Calculations on Zr5ZnSb3 (space group P63/mcm) with PBEsol+SOC yield a ħω_ph at 50% of cumulative ρ(77 K) of 14 meV.

With DFT (r2SCAN), we obtain for WCoP2 (space group No. 194) a ħω_ph at 50% of cumulative ρ(77 K) of 15 meV.